Simulation summary

| crystal | symmetry | functional | remark | result |
|---|---|---|---|---|
| CuAu-ordered Ga0.5Al0.5As | - | HSE06 hybrid DFT | - | unit cell volume 91.46 Å³; number of atoms in the cell 4 |
| GaHfN | P3m1 | r2SCAN meta-GGA | - | unit cell volume 125.3 Å³; number of atoms in the cell 9; volume per atom 13.92 Å³ |
| Ti3B4C2 | R-3m | r2SCAN meta-GGA | - | unit cell volume (hexagonal axes) 247.1 Å³; number of atoms in the cell 27; volume per atom 9.150 Å³ |
| RuCu | Pm-3m | optB88-vdW | - | unit cell volume (2 atoms) 25.88 Å³ |
| NbWCN | P3m1 | DFT (PBEsol) | - | unit cell volume (Z = 1) 42.07 Å³ |
| NaSbSe2 | R-3m | PET-OMat-S (machine-learned potential) | - | unit cell volume (hexagonal axes, 12 atoms) 317.6 Å³ |
| PdPbF6 | R-3 | HSE06 hybrid DFT | doubtful: it relaxed to a cell whose proportions differ from the given one's by over 8% | unit cell volume (hexagonal axes) 424.3 Å³; number of atoms in the cell 24 |
| ZrPd8Al2 | Immm | r2SCAN meta-GGA | - | unit cell volume 340.8 Å³; number of formula units Z 2 |